Within PBEsol, TiNi2P2 (P-3m1, no. 164) is found to have an out-of-plane (c-axis) ρλ product of 6.849 10⁻¹⁶ Ω m², a Voigt-Reuss-Hill Poisson ratio ν_VRH of 0.321, a longitudinal wave speed c_L in a polycrystal of 6.828 km s⁻¹, a transverse sound velocity v_t of the polycrystalline aggregate of 3.507 km s⁻¹ and a Debye temperature from elastic wave velocities of 497.4 K. Hf2RuAl3 (R-3m, no. 166) was studied in r2SCAN, where its out-of-plane (c-axis) ρλ product equals 10.73 10⁻¹⁶ Ω m². In2AlP3 (P-3m1, no. 164) (-1% equibiaxial strain in (0001)) was studied in PBEsol, where its out-of-plane (c-axis) ρλ product equals 11.49 10⁻¹⁶ Ω m², its energy relative to the unstrained structure equals 1.421 meV atom⁻¹ and its mean in-plane normal stress in the tension-positive convention equals -1.356 GPa. Within r2SCAN, CaY2Pt3 (P4/mmm, no. 123) (using the CaSc2Pt3 cell parameters) is found to have an out-of-plane (c-axis) ρλ product of 9.933 10⁻¹⁶ Ω m². LaYSeP (R3m, no. 160) was studied in PBEsol (remark: doubtful), where its out-of-plane (c-axis) ρλ product equals 21.54 10⁻¹⁶ Ω m². Within r2SCAN, Y3Rh2Ag (P4/mmm, no. 123) is found to have an out-of-plane (c-axis) ρλ product of 15.61 10⁻¹⁶ Ω m². CdTi (P-6m2, no. 187) was studied in r2SCAN (remark: doubtful: two programs disagree under PBEsol), where its out-of-plane (c-axis) ρλ product equals 394.9 10⁻¹⁶ Ω m². body-centered cubic vanadium metal (-1.5% [111] uniaxial strain) was studied in r2SCAN, where its out-of-plane (c-axis) ρλ product equals 3.555 10⁻¹⁶ Ω m², its energy relative to the unstrained structure equals 0.699 meV atom⁻¹ and its axial stress under uniaxial loading (tensile positive) equals -0.425 GPa.